Within GGA-PBE, V3NiAl2B (space group Fd-3m) is found to have a conventional cell volume (Z = 16) of 1394 Å³ and a volume per atom of 12.45 Å³. HoBi2O4Br (space group P4/mmm) was studied in GGA-PBE, where its conventional cell volume equals 142.6 Å³ and its number of formula units Z equals 1. Within GGA-PBEsol, Ca1 Mg2 Pd1 Pt1 (space group Cmcm) is found to have a conventional cell volume (Z = 4) of 406.3 Å³. D022 VAl$_{3}$ was studied in r²SCANh, where its conventional cell volume equals 114.6 Å³ and its number of atoms in the cell equals 8. B3 Cs1 O5 (space group P2$_{1}$2$_{1}$2$_{1}$) was studied in GGA-PBEsol, where its conventional cell volume (36 atoms) equals 490.3 Å³ and its volume per atom equals 13.62 Å³. LiCo(SO4)F (space group P-1) was studied in r²SCAN+U, where its conventional cell volume (16 atoms) equals 177.4 Å³ and its volume per atom equals 11.09 Å³. Within PET-MAD-S 1.6 (machine-learned potential), tetragonal scheelite BiVO$_{4}$ is found to have a conventional cell volume of 304.4 Å³ and a number of atoms in the cell of 24. RbPt2Se3 (space group R-3m) was studied in r²SCAN+rVV10, where its conventional cell volume (hexagonal axes, 36 atoms) equals 944.3 Å³. Ga2Al4N3As3 (space group Cm) was studied in HSE, where its conventional cell volume equals 385.1 Å³, its number of formula units Z equals 2 and its volume per atom equals 16.04 Å³. B1 Ga1 N2 (space group P$\bar{6}$m2) was studied in LDA, where its conventional cell volume (Z = 1) equals 48.89 Å³ and its volume per atom equals 12.22 Å³. Al1 As4 Ga5 P2 (space group P1) was studied in PET-OMat-S (machine-learned potential), where its conventional cell volume equals 272.9 Å³ and its number of formula units Z equals 1. As1 Ni1 S1 (space group Immm) was studied in vdW-DF-C09, where its conventional cell volume equals 194.9 Å³ and its number of atoms in the cell equals 12. Hf2Sn2C (space group P-3m1) was studied in r²SCAN, where its conventional cell volume (5 atoms) equals 103.1 Å³. zinc-blende ZnO was studied in GGA-PBEsol, where its conventional cell volume equals 94.27 Å³ and its number of formula units Z equals 4. In2 S1 Sn1 (space group I$\bar{4}$2d) was studied in mBEEF, where its conventional cell volume equals 501.8 Å³ and its number of atoms in the cell equals 16. Within MACE-MPA-0 (machine-learned potential), ScInO3 (space group R32) is found to have a conventional cell volume (hexagonal axes, Z = 6) of 379.4 Å³. Within r²SCAN+U, A-site-ordered perovskite YCu$_{3}$Cr$_{4}$O$_{12}$ is found to have a conventional cell volume (Z = 2) of 382.8 Å³. Au3Cu (space group R-3m) was studied in SevenNet-0 (machine-learned potential), where its conventional cell volume (hexagonal axes, 12 atoms) equals 201.3 Å³. Within vdW-DF-cx, Al1 Mg1 (space group P4/mmm) is found to have a conventional cell volume (Z = 1) of 38.23 Å³. Within r²SCAN, Mn2 Pr1 Si2 (space group I4/mmm) is found to have a conventional cell volume of 180.4 Å³ and a number of formula units Z of 2. Within r²SCAN, Al2 In1 N4 Sc1 (space group I$\bar{4}$) is found to have a conventional cell volume of 200.0 Å³ and a number of atoms in the cell of 16. Ag1 Ca6 Ga5 (space group Cmmm) was studied in PET-OMat-S (machine-learned potential), where its conventional cell volume equals 600.0 Å³ and its number of atoms in the cell equals 24. Within GGA-PBEsol, Cu1 Pd2 Zn1 (space group Cmmm) is found to have a conventional cell volume of 106.2 Å³ and a number of atoms in the cell of 8. Sc2 Sn1 (space group P6$_{3}$/mmc) was studied in HSE, where its conventional cell volume (Z = 2) equals 135.1 Å³. Ge4 Hf1 Ta4 Ti2 Zr1 (space group Amm2) was studied in HSE, where its conventional cell volume equals 425.4 Å³ and its number of formula units Z equals 2. Sb3 Se6 Y1 (space group P2$_{1}$/m) was studied in r²SCAN+rVV10, where its conventional cell volume equals 538.4 Å³ and its number of formula units Z equals 2. Cd1 Mg1 Se2 (space group Cm) was studied in WC, where its conventional cell volume equals 444.1 Å³ and its number of formula units Z equals 4. L10 FePd was studied in GGA-PBE, where its conventional cell volume equals 27.81 Å³ and its number of formula units Z equals 1. La4 O10 Pb1 Sn1 (space group P2/m) was studied in SCAN+rVV10, where its conventional cell volume (Z = 1) equals 220.0 Å³. Within HSE, Ir1 La12 Nb3 O28 (space group Pm) is found to have a conventional cell volume (44 atoms) of 658.7 Å³. Ba1 Cu1 Si2 (space group R$\bar{3}$m) was studied in PET-OMAD-S (machine-learned potential), where its conventional cell volume (hexagonal axes) equals 249.1 Å³ and its number of atoms in the cell equals 12. La2Pt4In3Ge (space group P-4m2) was studied in r²SCAN, where its conventional cell volume (10 atoms) equals 221.6 Å³.